First-principles data

Task: estimate the r²SCAN and r²SCAN+rVV10 result for Zn3InAlSe6 in R3 (remark: signs depend on the cell's orientation).
Answer: r33^el -2.50 pm/V, r13^el 1.04 pm/V, r51^el 1.02 pm/V, r22^el 0.56 pm/V, r41^el 0.00 pm/V and r11^el -0.12 pm/V